- I1 K1 O6 Sr2 [P2_1/c, no. 14]: DFT-r2SCAN E_hull 0.0 meV per atom, cohesive energy 4.21 eV/atom, theoretical density 4.74 g/cm3, formation energy E_f calculated with spin–orbit coupling (SOC) -1.926 eV/atom
- Fe1 O4 P1 [Pna2_1, no. 33]: r²SCAN+U E_hull 27 meV per atom, theoretical density 2.64 g/cm3 [lab value: Fe1 O4 P1 (α, trigonal, P3121): density 3.02 g/cm³]
- C14H17NO2 [P21]: r²SCAN+rVV10 E_hull 131 meV per atom, cohesive energy 4.85 eV/atom, theoretical density 1.38 g/cm3
- Al1 Au1 La2 Se5 [Cmc2_1, no. 36]: r²SCAN+rVV10 E_hull 80 meV per atom, cohesive energy 4.83 eV/atom, theoretical density 6.65 g/cm3, formation energy E_f calculated with spin–orbit coupling (SOC) -1.541 eV/atom
- Br4 Ga2 I4 Pt1 [C2/m, no. 12]: r²SCAN+rVV10 E_hull 14 meV per atom, cohesive energy 2.79 eV/atom, theoretical density 5.05 g/cm3, formation energy E_f calculated with spin–orbit coupling (SOC) -0.593 eV/atom
- Ba2 Li2 O40 P12 Pb7 [P-1, no. 2]: DFT-r2SCAN E_hull 0.0 meV per atom, cohesive energy 5.23 eV/atom, theoretical density 5.23 g/cm3, formation energy E_f calculated with spin–orbit coupling (SOC) -2.313 eV/atom
- Cl2 Co1 O6 Se2 Sr2 [P2_1/c, no. 14]: r²SCAN+U E_hull 0.0 meV per atom, theoretical density 4.35 g/cm3
- O2 Te1 Y2 [I4/mmm, no. 139]: DFT-r2SCAN E_hull 0.0 meV per atom, cohesive energy 6.49 eV/atom, theoretical density 5.84 g/cm3, formation energy E_f calculated with spin–orbit coupling (SOC) -3.252 eV/atom
- Mg1 Ra1 S2 [Pmmn, no. 59]: r²SCAN+rVV10 E_hull 3 meV per atom, cohesive energy 4.41 eV/atom, theoretical density 4.94 g/cm3, formation energy E_f calculated with spin–orbit coupling (SOC) -1.997 eV/atom
- Ho3 Rb3 Te8 Th1 [R-3m, no. 166]: r²SCAN+rVV10 (remark: 4f levels left out) E_hull 7 meV per atom, theoretical density 5.72 g/cm3
- Ge1 O6 Ti2 [P4_2/mnm, no. 136]: DFT-r2SCAN E_hull 34 meV per atom, cohesive energy 6.16 eV/atom, theoretical density 4.85 g/cm3
- SrTa2O3(PO4)2 [R-3m]: DFT-r2SCAN E_hull 32 meV per atom, cohesive energy 6.40 eV/atom, theoretical density 5.12 g/cm3, formation energy E_f calculated with spin–orbit coupling (SOC) -2.917 eV/atom
- Bi2 O9 S2 [P-1, no. 2]: DFT-r2SCAN E_hull 0.0 meV per atom, cohesive energy 4.25 eV/atom, theoretical density 5.84 g/cm3, formation energy E_f calculated with spin–orbit coupling (SOC) -1.403 eV/atom
- Cl6 K1 Li1 Pu1 [P-31c, no. 163]: r²SCAN+U E_hull 0.0 meV per atom, theoretical density 3.10 g/cm3
- Cl7 Cs2 Mn2 Tl1 [I4/mmm, no. 139]: r²SCAN+U+rVV10 E_hull 24 meV per atom, theoretical density 4.04 g/cm3, formation energy E_f calculated with spin–orbit coupling (SOC) -1.804 eV/atom
- Ag1 Ga1 Ge1 S4 [I-4, no. 82]: DFT-r2SCAN E_hull 0.0 meV per atom, cohesive energy 3.59 eV/atom, theoretical density 3.95 g/cm3 [lab value: Ag1 Ga1 Ge1 S4 (Fdd2): density 3.97 g/cm³ (X-ray density, X-ray diffraction)]
- La1 Te3 Y1 [Cmcm, no. 63]: r²SCAN+rVV10 E_hull 5 meV per atom, cohesive energy 5.00 eV/atom, theoretical density 6.03 g/cm3, formation energy E_f calculated with spin–orbit coupling (SOC) -1.774 eV/atom
- Ag3 Cs1 Se2 [P-3m1, no. 164]: r²SCAN+rVV10 E_hull 56 meV per atom, cohesive energy 3.09 eV/atom, theoretical density 5.42 g/cm3
- LaCeO2I2 [P4mm]: r²SCAN+rVV10 E_hull 1 meV per atom, cohesive energy 5.91 eV/atom, theoretical density 6.02 g/cm3, formation energy E_f calculated with spin–orbit coupling (SOC) -3.038 eV/atom
- Na2 Ni1 O6 Pu1 [P2_1/c, no. 14]: r²SCAN+U E_hull 77 meV per atom, theoretical density 6.45 g/cm3, formation energy E_f calculated with spin–orbit coupling (SOC) -2.022 eV/atom
- K3 La1 Sc2 Te6 [C2/m, no. 12]: r²SCAN+rVV10 E_hull 18 meV per atom, cohesive energy 4.09 eV/atom, theoretical density 4.50 g/cm3, formation energy E_f calculated with spin–orbit coupling (SOC) -1.546 eV/atom
- Sr(AsF6)F [P-1]: DFT-r2SCAN E_hull 0.0 meV per atom, cohesive energy 4.19 eV/atom, theoretical density 3.94 g/cm3
- As2 Na1 Rb2 Tl1 [Ibam, no. 72]: r²SCAN+rVV10 E_hull 0.0 meV per atom, cohesive energy 2.39 eV/atom, theoretical density 4.84 g/cm3, formation energy E_f calculated with spin–orbit coupling (SOC) -0.511 eV/atom
- Ca1 Co1 F7 Sr1 [Pnma, no. 62]: r²SCAN+U E_hull 5 meV per atom, theoretical density 3.73 g/cm3
- Ag1 Pu2 Rb1 Se4 [Cmcm, no. 63]: r²SCAN+rVV10 E_hull 4 meV per atom, cohesive energy 4.32 eV/atom, theoretical density 7.30 g/cm3, formation energy E_f calculated with spin–orbit coupling (SOC) -1.519 eV/atom
- K2Sn(SO4)2 [R-3m]: DFT-r2SCAN E_hull 38 meV per atom, cohesive energy 4.36 eV/atom, theoretical density 3.61 g/cm3, formation energy E_f calculated with spin–orbit coupling (SOC) -1.777 eV/atom
- C16H14Cl2Cu2N2O2 [P21/c]: r²SCAN+rVV10 E_hull 248 meV per atom, cohesive energy 4.96 eV/atom, theoretical density 1.95 g/cm3
- Ag2 Br6 Th1 [Pnnm, no. 58]: r²SCAN+rVV10 E_hull 32 meV per atom, cohesive energy 3.66 eV/atom, theoretical density 5.62 g/cm3, formation energy E_f calculated with spin–orbit coupling (SOC) -1.256 eV/atom
- Bi1 O8 Pu1 Y2 [Cmmm, no. 65]: DFT-r2SCAN E_hull 120 meV per atom, cohesive energy 5.78 eV/atom, theoretical density 6.98 g/cm3, formation energy E_f calculated with spin–orbit coupling (SOC) -2.750 eV/atom
- KCu7S4 [P1]: DFT-r2SCAN E_hull 27 meV per atom, cohesive energy 3.71 eV/atom, theoretical density 5.21 g/cm3
- Cs1 La1 O12 P4 [P2_1, no. 4]: DFT-r2SCAN E_hull 0.0 meV per atom, cohesive energy 5.57 eV/atom, theoretical density 3.28 g/cm3
- Bi2 O6 Ti1 Zn1 [Amm2, no. 38]: DFT-r2SCAN E_hull 53 meV per atom, cohesive energy 4.72 eV/atom, theoretical density 7.49 g/cm3, formation energy E_f calculated with spin–orbit coupling (SOC) -1.853 eV/atom